Calculated properties

vdW-DF-cx predicts that TiNF (Pmmn, #59) has a total magnetic moment per formula unit of 0.00 μB. r2SCAN+rVV10 gives In4GaTe5 (Cmcm, #63) a total magnetic moment per formula unit of 0.00 μB.